Nb5Zr3Si8 in No. 6; PET-MAD-S 1.6 (machine-learned potential); unit cell volume (16 atoms) 256.8 Å³
ZnCoRhTa in No. 119; PBEsol; volume of the conventional unit cell 107.3 Å³; number of atoms in the cell 8; volume per atom 13.41 Å³